DFT results

crystal  space group  method  result
MnFeIn2O6  P21/c  r2SCAN  largest atomic magnetic moment 3.83 Bohr magnetons; volume magnetization μ0M 0.00 T; magnetic energy difference ΔE = E_other − EFM (lowest-energy other order) -112 meV per magnetic atom
KUSe3  Pnma  r2SCAN+rVV10  largest atomic magnetic moment 1.31 Bohr magnetons; volume magnetization μ0M 0.00 T; magnetic energy difference ΔE = E_other − EFM (lowest-energy other order) -11 meV per magnetic atom
RbVO2  R-3m  r2SCAN  largest atomic magnetic moment 1.54 Bohr magnetons; volume magnetization μ0M 0.00 T; magnetic energy difference ΔE = E_other − EFM (lowest-energy other order) -4 meV per magnetic atom
Co7Pt  Fm-3m  r2SCAN  largest atomic magnetic moment 2.04 Bohr magnetons; volume magnetization μ0M 1.74 T; absolute spin polarisation at the Fermi level 68 %; magnetic energy difference ΔE = E_other − EFM (lowest-energy other order) 126 meV per magnetic atom
EuTiCr3As5  Pnma  r2SCAN  largest atomic magnetic moment 6.72 Bohr magnetons; volume magnetization μ0M 0.00 T; absolute spin polarisation at the Fermi level 0.00 %; magnetic energy difference ΔE = E_other − EFM (lowest-energy other order) -53 meV per magnetic atom
TaMn2Pd9  I4/mmm  r2SCAN  largest atomic magnetic moment 4.19 Bohr magnetons; volume magnetization μ0M 0.00 T; absolute spin polarisation at the Fermi level 0.00 %; magnetic energy difference ΔE = E_other − EFM (lowest-energy other order) -17 meV per magnetic atom
Mn3In2Cl8  C2/m  r2SCAN+rVV10  largest atomic magnetic moment 4.43 Bohr magnetons; volume magnetization μ0M 0.00 T; magnetic energy difference ΔE = E_other − EFM (lowest-energy other order) -3 meV per magnetic atom
MnFePo2  Pccm  r2SCAN+rVV10  largest atomic magnetic moment 4.05 Bohr magnetons; volume magnetization μ0M 0.00 T; magnetic energy difference ΔE = E_other − EFM (lowest-energy other order) -229 meV per magnetic atom